{"formula": "NbPt5Zn", "sg": "P4/mmm", "xc": "r2SCAN", "⟨q_Bader⟩(Nb) [e]": 1.78, "⟨q_Bader⟩(Pt) [e]": -0.47, "⟨q_Bader⟩(Zn) [e]": 0.58}
{"formula": "Zn2SnGeP4", "sg": "I-4", "case": "holes", "xc": "r2SCAN with spin–orbit coupling", "highest power factor normalised by the relaxation time at room temperature [×10¹⁰ W/(m K² s)]": 16, "highest power factor normalised by the relaxation time at 600 K [×10¹⁰ W/(m K² s)]": 44, "highest power factor normalised by the relaxation time at 900 K [×10¹⁰ W/(m K² s)]": 77}
{"formula": "Zr2Fe3Al", "sg": "P63/mmc", "xc": "r2SCAN", "elongation of the equilibrium morphology": 1.01, "flatness of the equilibrium crystal shape": 1, "fraction of the Wulff shape covered by the predominant {hkl} family [%]": 30.1, "area-weighted mean surface energy from the Wulff construction [J/m2]": 2.25, "nanoparticle formation energy (size 5 nm) [eV per atom]": -0.046, "Wadell sphericity of the Wulff polyhedron": 0.98}
{"formula": "Sb2Te3(0001)/CaF2(111)", "xc": "r2SCAN+rVV10", "work of separation per unit area [J/m2]": 0.21, "shortest nearest-neighbour distance across the interface [Å]": 3.26, "interface dipole potential step ΔV [eV]": 0.09}